At the DFT-r2SCAN level, TiNbVZn (space group P4mm) shows a DOS at the Fermi level of 1.02 per eV per atom.

At the r2SCAN+rVV10 level, tin ditelluride (space group #11) shows a DOS at the Fermi level of 0.20 per eV per atom.

According to DFT-r2SCAN, Au2Rb5I (space group #140) has a DOS at the Fermi level of 0.62 per eV per atom.

According to DFT-r2SCAN, AlHfY2N (space group #123) has a DOS at the Fermi level of 0.67 per eV per atom.

At the DFT-r2SCAN level, CuPd2Y4 (space group #166) shows a DOS at the Fermi level of 0.60 per eV per atom.

According to DFT-r2SCAN, Ga2CuNiSr2 (space group #72) has a DOS at the Fermi level of 0.71 per eV per atom.

At the DFT-r2SCAN level, Ca3CuAl3Ge2 (space group P-62m) shows a DOS at the Fermi level of 0.19 per eV per atom.

At the r2SCAN+rVV10 level, AuLa2Sb4 (space group #115) shows a DOS at the Fermi level of 0.43 per eV per atom.

According to DFT-r2SCAN, ZrMg4Y5 (space group #123) has a DOS at the Fermi level of 0.79 per eV per atom.

At the DFT-r2SCAN level, AgCu2Sr2 (space group #71) shows a DOS at the Fermi level of 0.40 per eV per atom.

According to DFT-r2SCAN, Zn3PdY4 (space group #123) has a DOS at the Fermi level of 0.74 per eV per atom.

According to DFT-r2SCAN, Hg3Li5 (space group #65) has a DOS at the Fermi level of 0.34 per eV per atom.

At the DFT-r2SCAN level, YIrIn4 (space group Cmcm) shows a DOS at the Fermi level of 0.34 per eV per atom.

At the r2SCAN+rVV10 level, Sc4CaTe6 (space group #63) shows a DOS at the Fermi level of 0.46 per eV per atom.

According to DFT-r2SCAN, Hf6ZrAl (space group Amm2) has a DOS at the Fermi level of 0.90 per eV per atom.

According to DFT-r2SCAN, In9Co2K (space group #191) has a DOS at the Fermi level of 0.23 per eV per atom.